MnRh5S8 (space group F-43m, No. 216) by DFT-r2SCAN => E above hull 53 meV per atom, cohesive energy 4.51 eV atom⁻¹, density ρ 5.61 g/cm3
TlNpSe2F (space group P21/m, No. 11) by r2SCAN+rVV10 => b-axis hole effective mass 1.5 m₀, m_h* (5° from a) 9.8 m₀, hole effective mass m_h* at 5° from the (001) normal 36 m₀
GaGeTe on MoSi2N4 by r2SCAN+rVV10 => binding energy between the layers 16.58 meV/Å², interlayer distance 3.611 Å, interfacial dipole 0.04 eV
Ge2In2S5 (space group P-3m1, No. 164) by DFT (LDA) (remark: doubtful: it includes the strain energy of another functional's geometry) => E_form -0.52 eV atom⁻¹
Pt10NiPd (space group P2/m, No. 10) by DFT-r2SCAN (remark: doubtful) => DOS near E_F (about ±0.4 eV) 1.001 states/eV per atom
CsSnH (space group P21/m, No. 11) by DFT-HSE06 => computed E_g^dir 1.27 eV, computed band gap in the presence of spin-orbit coupling 0.99 eV, computed E_g^dir (with SOC) 1.21 eV
(001)-oriented Zr4Au2C3 surface (space group P4/mmm, No. 123) by DFT-r2SCAN => r²SCAN adsorption energy of F -0.89 eV
cubic Sr2NiWO6 (space group Fm-3m) by r2SCAN+U shifted to the HSE06 gap => E_onset (direct absorption, α = 10/μm) 4.67 eV, linear absorption coefficient (direct transitions, 589 nm) 0.00 per μm, ideal solar cell efficiency for a 0.5 μm thick absorber with direct absorption only 0.0 %
CaNi2Zn3 (space group P6/mmm, No. 191) by DFT-r2SCAN => width of the energy range where the principal components of Re ε differ in sign 0.00 eV, average interband ε₂ between 800 and 2500 nm 32
Sr2PtCuP2 (space group P-6m2, No. 187) by DFT-r2SCAN => strontium 4d density of states at the Fermi energy per eV per strontium atom 0.13, platinum 5d density of states at the Fermi energy per eV per platinum atom 0.36, copper 3d density of states at the Fermi energy per eV per copper atom 0.12, phosphorus 3p density of states at the Fermi energy per eV per phosphorus atom 0.33
HgPbSTe (space group R3m, No. 160) by DFT-r2SCAN => mean atomic volume 35.0 A^3/atom
Ti2Sb (space group I4/mmm, No. 139) by DFT-r2SCAN => Fermi-level density of states g(E_F) in the presence of SOC 0.74 per eV per atom
MgZnPtO4 (space group Imma, No. 74), electrons by HSE06 with spin–orbit coupling => Seebeck coefficient α for a doping density of 1e+18/cm³ at 600 K -524 μV/K, Seebeck coefficient α for a doping density of 1e+19/cm³ at 600 K -331 μV/K, Seebeck coefficient α for a doping density of 1e+20/cm³ at 600 K -179 μV/K, Seebeck coefficient α for a doping density of 1e+21/cm³ at 600 K -101 μV/K
Bi(0001) on ThO2(111) (fluorite structure) by r2SCAN+rVV10 => interfacial distance 2.89 Å
MgV4O10 (space group P-1, No. 2) by r2SCAN+U => Mg-site V_zz 1.16 ×10²¹ V/m², Mg-site field-gradient asymmetry parameter 0.98, magnitude of C_Q(Mg) 5.58 MHz, highest pure quadrupole resonance frequency of magnesium 1.48 MHz
RbClF2 (space group R-3m, No. 166), constrained to the KClF2 lattice by DD-RSH-CAM => computed min. direct gap 9.282 eV